At the DFT (r2SCAN) level, elemental boron in Pnnm shows a largest ωLO among the polar modes of 1103 cm⁻¹. At the r2SCAN+U and HSE06 level, NaCrF4 in P21/c shows a largest ωLO among the polar modes of 673 cm⁻¹. At the PBEsol+U level, β-copper divanadate in C2/c shows a largest ωLO among the polar modes of 1005 cm⁻¹. According to DFT (r2SCAN), tetralithium pyrophosphate in P-1 has a largest ωLO among the polar modes of 1256 cm⁻¹. At the r2SCAN and r2SCAN+rVV10 level, GaGeAsS in P3m1 shows a largest ωLO among the polar modes of 336 cm⁻¹. At the r2SCAN+U level, TiTa3O6 in R-3 shows a largest ωLO among the polar modes of 752 cm⁻¹. At the r2SCAN and r2SCAN+rVV10 level, MgZnTe2 in R3m shows a largest ωLO among the polar modes of 296 cm⁻¹. According to r2SCAN+U and HSE06, Ba6Y2Fe4O15 in P2/c has a largest ωLO among the polar modes of 785 cm⁻¹. According to DFT (r2SCAN), Sc3AsO7 in C2221 has a largest ωLO among the polar modes of 873 cm⁻¹. According to DFT (r2SCAN), CuGe2P3 in Cc has a largest ωLO among the polar modes of 405 cm⁻¹. According to r2SCAN and HSE06, AgGeF6 in P-1 has a largest ωLO among the polar modes of 716 cm⁻¹. According to r2SCAN and r2SCAN+rVV10, TaOI2 in C2/m has a largest ωLO among the polar modes of 734 cm⁻¹. At the DFT (r2SCAN) level, Sr6CaSn(BO3)6 in R-3 shows a largest ωLO among the polar modes of 1373 cm⁻¹. At the r2SCAN and r2SCAN+rVV10 level, RbHoS2 in R-3m shows a largest ωLO among the polar modes of 298 cm⁻¹. According to DFT (r2SCAN), LaSnSbO6 in P312 has a largest ωLO among the polar modes of 682 cm⁻¹. At the DFT (r2SCAN) level, Na2UTeO7 in Ama2 shows a largest ωLO among the polar modes of 852 cm⁻¹. At the DFT (r2SCAN) level, CaY2O4 in Cmcm shows a largest ωLO among the polar modes of 615 cm⁻¹. According to DFT (r2SCAN), KBi(SO4)Cl2 in P212121 has a largest ωLO among the polar modes of 1188 cm⁻¹. According to DFT (r2SCAN), Cd4Be3Si3O12Te in P-43n has a largest ωLO among the polar modes of 1005 cm⁻¹. According to r2SCAN and r2SCAN+rVV10, bismuth diselenide in C2/m has a largest ωLO among the polar modes of 199 cm⁻¹. At the r2SCAN and r2SCAN+rVV10 level, Li2SnSe3 in Cc shows a largest ωLO among the polar modes of 398 cm⁻¹. At the DFT (r2SCAN) level, Y3CuO6 in P-1 shows a largest ωLO among the polar modes of 674 cm⁻¹. According to DFT (r2SCAN), barium squarate in I4/mcm has a largest ωLO among the polar modes of 1660 cm⁻¹. At the r2SCAN+U and HSE06 level, SrFeF4 in I4/mcm shows a largest ωLO among the polar modes of 531 cm⁻¹.